Computed values

r2SCAN+rVV10 run on CsBiMnSe3 [Cmcm] finished: unit cell volume (Z = 4) = 752.2 Å³, volume per atom = 31.34 Å³
PBEsol run on W2MnRu [Fm-3m] finished: unit-cell volume = 224.7 Å³, number of atoms in the cell = 16